First-principles data

| crystal | symmetry | method | result |
|---|---|---|---|
| Ca4LaAg3 | I4/mcm | r2SCAN | unit cell volume 955.5 Å³; number of atoms in the cell 32 |
| Al2Si2B2O10N2PH | P1, triclinic | r2SCAN | unit cell volume (Z = 2) 456.8 Å³ |
| intermetallic Sr2Rh2Ni | Immm, orthorhombic | r2SCAN | unit cell volume 216.2 Å³; number of formula units Z 2; volume per atom 21.62 Å³ |
| cadmium copper sulfide (CdCu4S5) | I-4, tetragonal | MACE-MPA-0 (machine-learned potential) | unit cell volume 386.8 Å³; number of formula units Z 2 |
| intermetallic ZrFeAl | Amm2, orthorhombic | r2SCAN | unit cell volume (24 atoms) 387.8 Å³ |
| ZnBaOTe | R3m, rhombohedral | rev-vdW-DF2 | unit cell volume (hexagonal axes) 309.6 Å³; number of formula units Z 3 |
| lithium manganese cadmium phosphide (Li2Mn4CdP4) | P222, orthorhombic | r2SCAN | unit cell volume 200.3 Å³; number of atoms in the cell 11 |
| CuLaSTe | P21/c, monoclinic | vdW-DF3-opt1 | unit cell volume 367.5 Å³; number of formula units Z 4 |
| intermetallic CaPd2Al | Pmmn, orthorhombic | r2SCAN | unit cell volume (8 atoms) 160.2 Å³; volume per atom 20.02 Å³ |
| O1-nickel dioxide | P-3m1, trigonal | r2SCAN+rVV10 | unit cell volume 28.85 Å³; number of atoms in the cell 3 |
| Na2S3 | Fdd2 | PET-OMat-S (machine-learned potential) | unit cell volume (Z = 8) 1081 Å³ |
| Cs2TeCl4I2 | I4/m, tetragonal | vdW-DF3-opt1 | unit cell volume 625.5 Å³; number of formula units Z 2; volume per atom 34.75 Å³ |
| intermetallic Ni3Pt2Sn4 | P3m1, trigonal | r2SCAN | unit cell volume (Z = 1) 157.0 Å³ |
| fluorite-type magnesium fluoride | - | PBEsol | unit cell volume (12 atoms) 120.3 Å³ |
| Na2ZnSnO4 | P2/m | r2SCAN | unit cell volume (8 atoms) 91.28 Å³ |
| CaPm30N30S | R-3 | r2SCAN | unit cell volume (hexagonal axes) 3117 Å³; number of atoms in the cell 186 |
| PdSn4 | Ccce | PBEsol | unit cell volume (Z = 4) 471.5 Å³ |
| titanium silicon carbide | P63/mmc, hexagonal | BEEF-vdW | unit cell volume 144.5 Å³; number of atoms in the cell 12; volume per atom 12.04 Å³ |
| In15SnO24 | R-3 | r2SCAN | unit cell volume (hexagonal axes) 1580 Å³; number of atoms in the cell 120; volume per atom 13.17 Å³ |
| titanium dioxide | P3121, trigonal | PBE+U | unit cell volume 158.0 Å³; number of formula units Z 3 |
| Ac2SbI2 | P-3m1 | rev-vdW-DF2 | unit cell volume 212.2 Å³; number of formula units Z 1 |
| Pd3In | Pm-3m | SG4 | unit cell volume 62.57 Å³; number of atoms in the cell 4 |
| CaBi | P63/mmc | r2SCAN | unit cell volume 138.9 Å³; number of formula units Z 2 |
| lead aluminum zirconium oxide (PbAl2ZrO6) | P-3m1, trigonal | r2SCAN | unit cell volume 122.1 Å³; number of atoms in the cell 10 |